Q: What does SevenNet-l3i5 (machine-learned potential) give for Mo3 Ru1 in Immm?
A: The volume of the conventional unit cell is 123.9 Å³, the number of atoms in the cell is 8 and the volume per atom is 15.49 Å³.

Q: What does r2SCAN+rVV10 give for RbNbBrCl5 in P1?
A: The volume of the conventional unit cell (8 atoms) is 221.5 Å³.